Calculated properties

r2SCAN + SOC predicts that mobile holes (h⁺) in GaGeO3 (space group No. 162) has a highest power factor over relaxation time (300 K) of 18 ×10¹⁰ W/(m K² s), a highest power factor over relaxation time (600 K) of 48 ×10¹⁰ W/(m K² s) and a highest power factor over relaxation time (900 K) of 69 ×10¹⁰ W/(m K² s).
HSE06 + SOC predicts that conduction-band electrons in Ag2MgSnTe4 (space group No. 121) has a highest power factor over relaxation time (with a coefficient of at least 100 microvolt per K, 300 K) of 1.6 ×10¹⁰ W/(m K² s).
r2SCAN + SOC gives mobile holes (h⁺) in Nb2O3 (space group No. 15) (remark: The undoped crystal's own electrons and holes change the coefficient by 10 μV/K or more up to 10²¹ per cm³ at 300 K, up to 10²¹ at 600 K and up to 10²¹ at 900 K, and the second set's often at heavier doping and lower temperature too. Those values, of which some even have their sign reversed, hang on the overlap, and on giving electrons and holes the same relaxation time. r2SCAN can close a real gap. HSE06 gives these bands no gap) a highest power factor over relaxation time (300 K) of 0.018 ×10¹⁰ W/(m K² s), a highest power factor over relaxation time (600 K) of 0.042 ×10¹⁰ W/(m K² s) and a highest power factor over relaxation time (900 K) of 0.070 ×10¹⁰ W/(m K² s).
r2SCAN + SOC gives electrons in CaZn(AsO4)F (space group C2/c) a highest power factor over relaxation time (300 K) of 2.7 ×10¹⁰ W/(m K² s), a highest power factor over relaxation time (600 K) of 7.5 ×10¹⁰ W/(m K² s) and a highest power factor over relaxation time (900 K) of 13 ×10¹⁰ W/(m K² s).
r2SCAN + SOC predicts that conduction-band electrons in Ag2SiSe3 (space group No. 36) has a highest power factor over relaxation time (300 K) of 1.7 ×10¹⁰ W/(m K² s), a highest power factor over relaxation time (600 K) of 4.5 ×10¹⁰ W/(m K² s) and a highest power factor over relaxation time (900 K) of 8.0 ×10¹⁰ W/(m K² s).
r2SCAN + SOC gives holes in Ba2SiN2 (space group Cmce) (remark: The undoped crystal's own electrons and holes change the coefficient by 10 μV/K or more up to 10²⁰ per cm³ at 300 K, up to 10²⁰ at 600 K and up to 10²¹ at 900 K, and the second set's often at heavier doping and lower temperature too. Those values, of which some even have their sign reversed, hang on the overlap, and on giving electrons and holes the same relaxation time. r2SCAN can close a real gap) a highest power factor over relaxation time (300 K) of 11 ×10¹⁰ W/(m K² s), a highest power factor over relaxation time (600 K) of 8.8 ×10¹⁰ W/(m K² s) and a highest power factor over relaxation time (900 K) of 6.0 ×10¹⁰ W/(m K² s).
r2SCAN + SOC gives mobile holes (h⁺) in CaCu2O4 (space group No. 53) (remark: The undoped crystal's own electrons and holes change the coefficient by 10 μV/K or more up to 10¹⁹ per cm³ at 900 K, and the second set's often at heavier doping and lower temperature too. Those values, of which some even have their sign reversed, hang on the gap, and on giving electrons and holes the same relaxation time. r2SCAN usually makes a gap too narrow) a highest power factor over relaxation time (300 K) of 14 ×10¹⁰ W/(m K² s), a highest power factor over relaxation time (600 K) of 25 ×10¹⁰ W/(m K² s) and a highest power factor over relaxation time (900 K) of 28 ×10¹⁰ W/(m K² s).
HSE06 + SOC gives conduction-band electrons in leiteite (ZnAs2O4) a highest power factor over relaxation time (300 K) of 13 ×10¹⁰ W/(m K² s), a highest power factor over relaxation time (600 K) of 29 ×10¹⁰ W/(m K² s) and a highest power factor over relaxation time (900 K) of 48 ×10¹⁰ W/(m K² s).